According to HSE03+SOC, Zr2GeN (P63/mmc) has an average volume per atom of 16 Å³/atom. According to PBEsol, CsMgAgTe2 (I-4m2) has a softest optical mode frequency at q = 0 (negative if unstable) of 45.03 cm⁻¹, a ⟨ε∞⟩ of 6.354, a lattice thermal conductivity (κxx + κyy + κzz)/3 at 300 K of 0.725 W/mK, a lattice thermal conductivity perpendicular to the c axis at 300 K of 0.892 W/mK, a lattice thermal conductivity κL along c at 300 K of 0.391 W/mK and a directionally averaged lattice thermal conductivity at 300 K without isotope scattering of 0.734 W/mK. At the r²SCAN+rVV10 with HSE06 band edges level, Se vacancy in AgIn2PSe2 (I-4m2) shows a transition level ε(0/1-) measured from the VBM of 0.84 eV and a transition level ε(0/1-) measured down from the CBM of 0.02 eV. At the r²SCAN level, NbPt7 (C2/m) shows a reflectance at a wavelength of 450 nm of 67 %, a reflectance at a wavelength of 550 nm of 67 %, a reflectance at a wavelength of 633 nm of 69 % and a reflectance at a wavelength of 650 nm of 69 %.